First-principles data

Calculations on orthorhombic Be1 Ni1 Ta1 (space group Imma) with r²SCAN yield a net moment per formula unit of 0.83 μB.
Calculations on EuPdIn2 (space group Cmcm) with r²SCAN yield a net moment per formula unit of 7.1 μB.
With GGA-PBE, we obtain for orthorhombic Cu3 Mn3 Sn2 (space group Amm2) (remark: another spin order may be lower) a net moment per formula unit of 8.28 μB.
Calculations on tetragonal Eu1 Os4 Si2 Ta2 (space group I4/mmm) with r²SCAN yield a net moment per formula unit of 0.00 μB.
Calculations on triclinic Fe1 Li1 S2 (space group P1) with r²SCAN (remark: the magnetic order is undecided) yield a net moment per formula unit of 1.0 μB.
With r2SCAN+rVV10, we obtain for orthorhombic Ba4 O10 Ti3 (space group Fmm2) a net moment per formula unit of 0.00 μB.
Calculations on rhombohedral As3 Cd4 Rb1 (space group R-3m) with GGA-PBE yield a net moment per formula unit of 0.00 μB.
With r²SCAN, we obtain for cubic Al6 Sc1 Zr1 (space group Fm-3m) a net moment per formula unit of 0.00 μB.
Calculations on cubic Co1 Cu1 (space group Pm-3m) with optB88-vdW (remark: another spin order may be lower) yield a net moment per formula unit of 1.44 μB.
With r2SCAN+rVV10, we obtain for hexagonal Ni2 Sb2 Se5 (space group P6_3/mmc) a net moment per formula unit of 0.00 μB.
With r2SCAN+rVV10, we obtain for CrVO4-type indium(III) phosphate a net moment per formula unit of 0.00 μB.
With OFR2, we obtain for cubic Ba2 O6 Sc1 Ti1 (space group Fm-3m) a net moment per formula unit of 0.00 μB.